Simulation summary

- Zn8Ge4Si4P15N (P1): r²SCANh formation energy -0.34 eV/atom
- Sc2FeAuC (P4/mmm): r²SCAN unscreened plasma energy of free electrons 3.30 eV, least unscreened plasma energy over polarisations 2.98 eV, lowest plasmon 8.65 eV, sunlight absorbed by an opaque piece 49 %, daylight through a 10 nm film 29 %, width of hyperbolic range 0.00 eV
- (H3O)Cl (R3m): r²SCAN+rVV10 volume 10.8 Å³/atom
- Mg2LaZnP3 (P63/mmc): optB86b-vdW electron effective mass 0.46 m_e
- K6BiF12 (R-3): r²SCAN formation energy -2.50 eV/atom
- La2RhPt3Sn4 (P-4m2): r²SCAN colour CIELAB (L*) 76, colour CIELAB (a*) -4, colour CIELAB (b*) 11, colour CIELAB (C*) 12
- Cs5Au4I (P4/mmm): r²SCAN calculated least direct gap 2.19 eV, calculated band gap with spin-orbit coupling 1.61 eV
- Zn2Sn2BiP2As (C2): LDA formation energy -0.07 eV/atom